{"compound": "Ni4Zn5Ga", "space_group": "C2/m", "method": "r²SCAN", "shear elastic modulus [GPa]": 49.8, "elastic modulus [GPa]": 132, "Poisson ratio": 0.33, "density ρ [g/cm3]": 8.05, "bulk modulus [GPa]": 128, "universal anisotropic index": 0.61}
{"compound": "C22H28Cd2Cl2N4O6", "space_group": "P-1", "method": "r²SCAN+rVV10", "average Bader volume of N [Å³]": 14.2, "average Bader volume of H [Å³]": 6.2, "average Bader volume of Cd [Å³]": 15.8, "average Bader volume of C [Å³]": 9.5, "average Bader volume of O [Å³]": 16.2, "average Bader volume of Cl [Å³]": 32.7}